DFT results

Crystal & Symmetry & Case & Functional & Remark & Result & experiment \\
\hline
ordered W2.5Mo0.5Al & P-4m2 & - & r²SCAN & - & bulk modulus B 262 GPa & - \\
Y2CoAl3 intermetallic & R-3m & - & r²SCAN & - & ħω_p 3.11 eV; Fermi-surface rms average of v_F 3.67 ×10⁵ m/s; product of resistivity and mean free path 19.8 ×10⁻¹⁶ Ω m²; plasma frequency along the direction where it is lowest 2.59 eV; ω_p,max 3.34 eV; figure of merit ρλ along the optimal transport axis 17.6 ×10⁻¹⁶ Ω m² & - \\
thallium lead cerium bromide TlPbCeBr6 & P-31c & - & r²SCAN+U & - & magnetic moment per atom 0.11 μ_B/atom & - \\
ThHf2S6 & P-31m & - & r²SCAN+rVV10 & - & bulk modulus B 35 GPa & - \\
potassium palladium bromide K2PdBr4 & P4/mmm & - & r²SCAN+rVV10 and r²SCAN & - & ν of the strongest IR band 84 cm-1; infrared intensity I_IR of the strongest IR-active phonon 90.0 km/mol; sum of IR intensities 337 km/mol; highest polar longitudinal optical phonon frequency 255 cm-1 & - \\
Li5NbO5 & C2/m & - & r²SCAN & - & enthalpy of formation -2.45 eV per atom & - \\
CaAgIn3 intermetallic & P21/m & - & r²SCAN & - & bandwidth of hyperbolic dispersion 0.00 eV; average interband dielectric loss factor ε″ over the 800–2500 nm band 43 & - \\
Al3 Ba3 Nb1 O14 Si2 & P321 & - & r²SCAN & - & Debye-averaged speed of sound 3.83 km s⁻¹; maximum sound velocity over all directions 6.52 km s⁻¹; lowest elastic wave velocity along any direction 3.22 km s⁻¹; polycrystalline acoustic impedance 28.1 MRayl; Cahill's glass limit of the phonon thermal conductivity at 300 K 1.08 W m⁻¹ K⁻¹ & - \\
NiRh4CuGa2 intermetallic & P4/mmm & - & r²SCAN & - & ħω_p 4.68 eV; Fermi-surface rms average of v_F 4.90 ×10⁵ m/s; product of resistivity and mean free path 12.9 ×10⁻¹⁶ Ω m²; plasma frequency along the direction where it is lowest 4.47 eV; ω_p,max 4.78 eV; figure of merit ρλ along the optimal transport axis 12.2 ×10⁻¹⁶ Ω m² & - \\
iron platinum oxide Fe2Pt2O7 & Fd-3m & - & r²SCAN+U & - & bulk modulus B 228 GPa & - \\
Sc6NbO12 & R-3 & - & r²SCAN & - & worst-axis resistivity scaling figure of merit ρ_0 × λ 68.8 ×10⁻¹⁶ Ω m²; current spin polarization -98 % & - \\
Mg3Pd4Ga intermetallic & I4/mmm & (001) surface, terminated by a half layer of MgGa, with 2 Pd beneath & r²SCAN & - & workfunction 3.61 eV & - \\
rock salt SrO & Fm-3m & - & B3PW91 & doubtful & second-order elastic constant C12 49.54 GPa; ν_H 0.235; longitudinal sound velocity v_l (polycrystalline) 5.846 km s⁻¹ & C12 45 GPa (NaCl type, single crystal, 298 K, adiabatic), Poisson's ratio 0.212 (300 K, Hill average of single-crystal elastic constants), longitudinal speed of sound 5.817 km/s (rock salt, single crystal, 298 K, Hill average from single-crystal constants, ultrasonic pulse) \\
Ir1 La4 S1 Se2 & P2/m & - & r²SCAN+rVV10 & - & enthalpy of formation -1.93 eV per atom & - \\
Pnma YF3(010) on Fm-3m LiBr(110) & - & - & r²SCAN+rVV10 with HSE06 band edges & - & VBO (YF3 − LiBr) -3.48 eV; CBO (YF3 − LiBr) 0.698 eV & - \\
calcium platinum antimonide Ca5Pt2Sb & I4/mcm & - & r²SCAN & - & enthalpy of formation -0.97 eV per atom & - \\
SrAl2Ge2O8 & P-3 & - & r²SCAN shifted to the HSE06 gap & - & n_o(589 nm) 1.61; refractive index for 589 nm light polarised parallel to the c-axis 1.62 & - \\
Zr5Au4In intermetallic & P4/mmm & - & r²SCAN & - & calculated VBM–CBM gap 0.00 eV & - \\
S5 Se2 Y5 & C2/m & - & r²SCAN & - & worst-axis resistivity scaling figure of merit ρ_0 × λ 355 ×10⁻¹⁶ Ω m² & - \\
Rh4SnGe3 & Pm & - & r²SCAN & metallic, and in good metals electrons carry most of the heat & ratio of bulk to shear moduli (K/G) 2.95; speed of sound (longitudinal) 4.69 km s⁻¹; transverse sound velocity 2.27 km s⁻¹; average sound speed v_avg 2.55 km s⁻¹; Debye temperature (Θ_D) 301 K; minimum lattice thermal conductivity 0.81 W m⁻¹ K⁻¹ & - \\
thorium indium hydride ThInH & Cmcm & - & r²SCAN & - & worst-axis resistivity scaling figure of merit ρ_0 × λ 41.6 ×10⁻¹⁶ Ω m² & - \\
ordered Cs0.5Rb0.375Na0.125Cl & R-3m & - & r²SCAN+rVV10 & - & closest Na–Cl contact distance 3.06 Å; closest Rb–Cl contact distance 3.24 Å; closest Cs–Cl contact distance 3.40 Å & - \\
Ti6O & P-31c & - & r²SCAN & - & plasma energy ħω_p 2.2 eV; rms electron speed at E_F 0.22 ×10⁶ m/s; spin-summed Fermi-level DOS 0.56 per eV per atom; electron–phonon coupling constant λ 0.48; transport electron-phonon coupling constant 0.45; phonon energy at which the cumulative transport electron-phonon coupling reaches half its total 20 meV & - \\
Ba1 K1 O7 Si2 Y1 & P21/c & Zr at the Y position, under the most favorable growth conditions for the defect & r²SCAN with HSE06 band edges & - & formation energy with the Fermi level at midgap -0.91 eV & - \\